Computed values

Compound	Functional	Remark	ΔEv (bottom layer relative to the top layer) [eV]
SnO on GaS	r²SCAN+rVV10 with HSE06 band edges	this method failed a lab check: barrier for holes	-0.725
WTeSe/ZrSeS vdW heterojunction	r²SCAN+rVV10 with HSE06 band edges	this method failed a lab check: barrier for holes	-0.801